First-principles data

| Crystal | Symmetry | Theory | Result |
|---|---|---|---|
| trigonal NaTlS | P3m1, No. 156 | DFT (LDA) | unit-cell volume (Z = 1) 74.09 Å³; volume per atom 24.70 Å³ |
| rhombohedral U₂O₅ (uranium(V) oxide) | R3m, No. 160 | DFT (r2SCAN) | unit cell volume (hexagonal axes) 519.1 Å³; number of atoms in the cell 42 |
| Bi17W3O34 | P1 | r2SCAN+U | volume of the unit cell (54 atoms) 873.7 Å³ |
| rutile tantalum(IV) oxide | P4₂/mnm, No. 136 | DFT (r2SCAN) | volume of the conventional unit cell 70.26 Å³; number of formula units Z 2 |
| rhombohedral CaCdBr₂ | R3̄m, No. 166 | DFT (LDA) | conventional cell volume (hexagonal axes, 12 atoms) 386.3 Å³ |
| neodymium aluminum oxide perovskite | R3̄c, No. 167 | PET-OMat-S (machine-learned potential) | volume of the conventional unit cell (hexagonal axes) 325.8 Å³; number of formula units Z 6 |
| ScBN2 | P3m1 | DFT (r2SCAN) | unit cell volume (4 atoms) 40.70 Å³ |
| tetragonal ScZrAs₂ | P4/mmm, No. 123 | DFT (r2SCAN) | conventional cell volume (Z = 1) 81.36 Å³; volume per atom 20.34 Å³ |